DFT results

Task: estimate the r²SCAN with spin–orbit coupling result for MgAgAs-type HoAuSn (remark: The undoped crystal's own electrons and holes change the coefficient by 10 μV/K or more up to 10²⁰ per cm³ at 300 K, up to 10²⁰ at 600 K and up to 10²⁰ at 900 K, and the second set's often at heavier doping and lower temperature too. Those values, of which some even have their sign reversed, hang on the overlap, and on giving electrons and holes the same relaxation time. r2SCAN can close a real gap. In the DFT code and without spin-orbit coupling, HSE06 gives these bands a gap of 0.21 eV).
Answer: S (undoped, 300 K) -39 uV/K, S (undoped, 600 K) -41 uV/K and S (undoped, 900 K) -44 uV/K

Q: What does r²SCAN with spin–orbit coupling give for CuInZrSe3 (Cmcm) (remark: The undoped crystal's own electrons and holes change the coefficient by 10 μV/K or more up to 10¹⁹ per cm³ at 600 K and up to 10²⁰ at 900 K, and the second set's often at heavier doping and lower temperature too. Those values hang on the gap, and on giving electrons and holes the same relaxation time. r2SCAN usually makes a gap too narrow. HSE06 gives these bands a gap of 0.78 eV)?
A: The Seebeck coefficient along a at zero doping and T = 300 K is -556 uV/K, the Seebeck coefficient along a at zero doping and T = 600 K is -314 uV/K, the Seebeck coefficient along a at zero doping and T = 900 K is -214 uV/K, the Seebeck tensor component S_bb at 300 K without doping is 706 uV/K, the Seebeck tensor component S_bb at 600 K without doping is 388 uV/K and the Seebeck tensor component S_bb at 900 K without doping is 284 uV/K.

Q: What does HSE06 with spin–orbit coupling give for Ag2SnTe2S (Cmc21)?
A: The Seebeck coefficient along a at zero doping and T = 300 K is -707 uV/K, the Seebeck coefficient along a at zero doping and T = 600 K is -358 uV/K, the Seebeck coefficient along a at zero doping and T = 900 K is -247 uV/K, the Seebeck tensor component S_bb at 300 K without doping is -652 uV/K, the Seebeck tensor component S_bb at 600 K without doping is -297 uV/K and the Seebeck tensor component S_bb at 900 K without doping is -187 uV/K.

Task: estimate the r²SCAN with spin–orbit coupling result for CaTi2SnO6 (Amm2).
Answer: S (undoped, 900 K) 144 uV/K

Q: What does HSE06 with spin–orbit coupling give for orthorhombic cobalt diantimonide?
A: The Seebeck coefficient along a at zero doping and T = 300 K is 7 uV/K, the Seebeck coefficient along a at zero doping and T = 600 K is 14 uV/K, the Seebeck coefficient along a at zero doping and T = 900 K is 19 uV/K, the Seebeck tensor component S_bb at 300 K without doping is 1 uV/K, the Seebeck tensor component S_bb at 600 K without doping is -1 uV/K and the Seebeck tensor component S_bb at 900 K without doping is -7 uV/K.

Task: estimate the r²SCAN with spin–orbit coupling result for Ba5Au2O8 (I4/mmm).
Answer: Seebeck coefficient along a at zero doping and T = 900 K -722 uV/K and intrinsic S_cc(900 K) -259 uV/K

Task: estimate the HSE06 with spin–orbit coupling result for Ag2HgSiSeS3 (Cm).
Answer: Seebeck coefficient along the maximum-conductivity direction at zero doping and T = 900 K -320 uV/K, Seebeck coefficient S of the undoped material at 900 K along the axis of second-highest conductivity -600 uV/K and intrinsic Seebeck coefficient along the least conductive principal axis at 900 K -683 uV/K

Task: estimate the r²SCAN with spin–orbit coupling result for wurtz-stannite AgCd2GaS4.
Answer: S (undoped, 900 K) -748 uV/K

Task: estimate the HSE06 with spin–orbit coupling result for ZrPdSi (Pnma).
Answer: Seebeck coefficient along a at zero doping and T = 300 K 19 uV/K, Seebeck coefficient along a at zero doping and T = 600 K 38 uV/K, Seebeck coefficient along a at zero doping and T = 900 K 37 uV/K, Seebeck tensor component S_bb at 300 K without doping -18 uV/K, Seebeck tensor component S_bb at 600 K without doping -28 uV/K and Seebeck tensor component S_bb at 900 K without doping -28 uV/K

Q: What does HSE06 with spin–orbit coupling give for SrGaAlTe4 (P4/nbm)?
A: The S (undoped, 900 K) is -395 uV/K.

Q: What does r²SCAN with spin–orbit coupling give for BiInSe2 (C2/m) (remark: The undoped crystal's own electrons and holes change the coefficient by 10 μV/K or more up to 10²⁰ per cm³ at 300 K, up to 10²⁰ at 600 K and up to 10²⁰ at 900 K, and the second set's often at heavier doping and lower temperature too. Those values hang on the overlap, and on giving electrons and holes the same relaxation time. r2SCAN can close a real gap. HSE06 gives these bands no gap)?
A: The intrinsic Seebeck coefficient along the least conductive principal axis at 300 K is -9 uV/K, the intrinsic Seebeck coefficient along the least conductive principal axis at 600 K is -26 uV/K and the intrinsic Seebeck coefficient along the least conductive principal axis at 900 K is -47 uV/K.

Task: estimate the r²SCAN with spin–orbit coupling result for CdSbP (C2) (remark: The undoped crystal's own electrons and holes change the coefficient by 10 μV/K or more up to 10¹⁸ per cm³ at 600 K and up to 10¹⁹ at 900 K, and the second set's often at heavier doping and lower temperature too. Those values hang on the gap, and on giving electrons and holes the same relaxation time. r2SCAN usually makes a gap too narrow. HSE06 gives these bands a gap of 0.69 eV).
Answer: intrinsic Seebeck coefficient along the least conductive principal axis at 300 K -791 uV/K, intrinsic Seebeck coefficient along the least conductive principal axis at 600 K -438 uV/K and intrinsic Seebeck coefficient along the least conductive principal axis at 900 K -298 uV/K